With r2SCAN, we obtain for ZnV2O6 (space group Pbcn) a percent change of axes for 1 percent of volume (a) of 0.31, a percent change of axes for 1 percent of volume (b) of 0.48 and a percent change of axes for 1 percent of volume (c) of 0.22.
With r2SCAN, we obtain for ordered CuAlSe0.5S1.5 (space group C2, #5) a percent change of axes for 1 percent of volume (a) of 0.31, a percent change of axes for 1 percent of volume (b) of 0.35 and a percent change of axes for 1 percent of volume (c) of 0.36.